Calculated properties

## rhombohedral Sc4Hf3TaN8 (R-3m)
r²SCAN results
nearest-neighbour Ta–N distance: 2.21 Å
nearest-neighbour Hf–N distance: 2.23 Å
nearest-neighbour Sc–N distance: 2.25 Å